Calculated properties

PbCs₂O₂ in P1̄, triclinic by r2SCAN -> unit cell volume (20 atoms) 577.8 Å³, volume per atom 28.89 Å³